{"compound": "NaMo6Se8", "space_group": "R-3", "method": "GFN1-xTB (tight binding)", "unit-cell volume (hexagonal axes) [Å³]": 910.3, "number of formula units Z": 3}
{"compound": "Co7Si", "space_group": "Fm-3m", "method": "r2SCAN", "unit-cell volume (32 atoms) [Å³]": 346.2}
{"compound": "Pb2Sn2CdTe5", "space_group": "P3m1", "method": "LDA", "conventional cell volume [Å³]": 322.2, "number of formula units Z": 1}
{"compound": "MgLaRhGe2", "space_group": "I-4m2", "method": "r2SCAN", "volume of the unit cell (10 atoms) [Å³]": 198.0, "volume per atom [Å³]": 19.80}
{"compound": "SrSc4Ag5", "space_group": "P4/mmm", "method": "r2SCAN", "unit cell volume [Å³]": 214.6, "number of formula units Z": 1, "volume per atom [Å³]": 21.46}
{"compound": "LaHfTa5Mo3", "space_group": "P4/nmm", "method": "r2SCAN", "volume of the conventional unit cell (Z = 2) [Å³]": 385.8}
{"compound": "In7As3Bi4", "space_group": "R3m", "method": "PBEsol", "unit cell volume (hexagonal axes) [Å³]": 1409, "number of formula units Z": 3}
{"compound": "Si5C4Ge", "space_group": "I-4", "method": "rev-vdW-DF2", "cell volume V [Å³]": 244.3, "number of formula units Z": 2}
{"compound": "Ta5C3P2", "space_group": "R-3m", "method": "PET-OMat-S (machine-learned potential)", "conventional cell volume (hexagonal axes) [Å³]": 392.2, "number of formula units Z": 3}
{"compound": "S", "space_group": "Pm-3m", "method": "SCAN", "conventional cell volume (1 atom) [Å³]": 16.99, "volume per atom [Å³]": 16.99}
{"compound": "IrS4", "space_group": "P2_1/m", "method": "r2SCAN+rVV10", "unit cell volume [Å³]": 408.0, "number of atoms in the cell": 20}
{"compound": "Pt2PN3", "space_group": "P2_1", "method": "PET-MAD-S 1.6 (machine-learned potential)", "cell volume V [Å³]": 131.8, "number of atoms in the cell": 12}
{"compound": "Y5Te7", "space_group": "C2/m", "method": "MACE-MPA-0 (machine-learned potential)", "conventional cell volume [Å³]": 780.1, "number of atoms in the cell": 24}
{"compound": "Hf2Ta2CN2", "space_group": "Imm2", "method": "LDA", "unit cell volume (Z = 2) [Å³]": 172.2}
{"compound": "RbLi3Sc2Sb2Te2", "space_group": "R3m", "method": "r2SCAN+rVV10", "unit cell volume (hexagonal axes) [Å³]": 761.4, "number of formula units Z": 3}
{"compound": "K2SrZn2H8", "space_group": "R-3m", "method": "r2SCAN", "conventional cell volume (hexagonal axes) [Å³]": 542.9, "number of atoms in the cell": 39, "volume per atom [Å³]": 13.92}
{"compound": "MgB5", "space_group": "C2/m", "method": "r2SCAN", "unit cell volume (24 atoms) [Å³]": 229.9}
{"compound": "monoclinic Cr5Te8", "space_group": "C2/m", "method": "PBEsol", "unit cell volume (Z = 2) [Å³]": 619.8}
{"compound": "diopside (CaMgSi2O6)", "space_group": "C2/c", "method": "HSEsol", "cell volume V [Å³]": 431.6, "number of atoms in the cell": 40}
{"compound": "cubic perovskite CsZnF3", "method": "PBEsol", "unit-cell volume (5 atoms) [Å³]": 74.18}
{"compound": "Ca2NBr", "space_group": "R-3m", "method": "r2SCAN", "unit cell volume (hexagonal axes, 12 atoms) [Å³]": 244.2}
{"compound": "MgSiO3 post-perovskite", "space_group": "Cmcm", "method": "PBEsol", "cell volume V [Å³]": 164.9, "number of atoms in the cell": 20}
{"compound": "SnGe2", "space_group": "Imma", "method": "GFN1-xTB (tight binding)", "cell volume [Å³]": 320.2, "number of atoms in the cell": 12, "volume per atom [Å³]": 26.68}
{"compound": "NiMnF6", "space_group": "R-3", "method": "r2SCAN", "unit cell volume (hexagonal axes) [Å³]": 273.8, "number of formula units Z": 3}